Simulation summary

cubic WIr₇ (Fm3̄m) / PET-OMat-S (machine-learned potential) / cell volume (Z = 4): 468.7 Å³
trigonal ordered Zr₀.₅Ti₁.₅Sb (P3̄m1) / DFT (r2SCAN) / cell volume (6 atoms): 115.2 Å³ / volume per atom: 19.20 Å³
O1-cobalt(IV) oxide / r²SCAN+U+rVV10 / cell volume: 29.55 Å³ / number of atoms in the cell: 3 / volume per atom: 9.850 Å³
cubic ordered CaZr₀.₅Ti₀.₅O₃ (Fm3̄m) / rigid-ion Morse (force field) / cell volume (40 atoms): 505.8 Å³ / volume per atom: 12.64 Å³